Computed values

Within DFT (LDA), MgCd3Se4 (P21/m) is found to have a N(E) within ~0.4 eV of EF of 0.276 states/eV per atom.
Fe3Al (I4/mmm) was studied in BEEF-vdW, where its N(E) within ~0.4 eV of EF equals 0.936 states/eV per atom, its spin polarization around the Fermi energy equals -37.04 % and its largest on-site spin moment equals 2.344 μB. Experimentally, Fe3Al (ordered bcc, Fm-3m) has an ordered moment of 2.14 μB (for Fe, Fe site with eight Fe neighbours).
Bi2Ge2Se7 (C2/m) was studied in WC, where its N(E) within ~0.4 eV of EF equals 0.374 states/eV per atom.
CrAg5 (C2/m) was studied in mTASK, where its N(E) within ~0.4 eV of EF equals 0.259 states/eV per atom and its largest on-site spin moment equals 4.295 μB.
Within DFT (LDA), B2 NiAl (Pm-3m) is found to have a N(E) within ~0.4 eV of EF of 0.421 states/eV per atom.
Within HSE03, Li_Ga (site 1 of 3) in Sr2Pd3AuGa4 (P-4m2) (1 out of 16) is found to have a N(E) within ~0.4 eV of EF of 0.430 states/eV per atom.
Within DFT-HSE06, Cd_Al (site 3 of 3) in Sc6InAl5 (C2/m) (1 out of 10) is found to have a N(E) within ~0.4 eV of EF of 0.358 states/eV per atom.
Si substituting for In in Ge2BiInTe5 (P3m1) (1 in 4) was studied in rVV10, where its N(E) within ~0.4 eV of EF equals 0.304 states/eV per atom.
Zn_Al (12-fold site) in Ti2Co3Al3 (P4mm) (1 out of 12) was studied in DFT-PBEsol, where its N(E) within ~0.4 eV of EF equals 0.641 states/eV per atom.
Within r²SCAN+rVV10, Ti3Pt (Pm-3n) is found to have a N(E) within ~0.4 eV of EF of 1.165 states/eV per atom.
Fe3Ni (P2/m) was studied in DFT-PBEsol, where its N(E) within ~0.4 eV of EF equals 1.044 states/eV per atom, its spin polarization around the Fermi energy equals -26.89 % and its largest on-site spin moment equals 2.489 μB.
LaRuAl3 (Pm-3m) was studied in revTPSS, where its N(E) within ~0.4 eV of EF equals 0.300 states/eV per atom.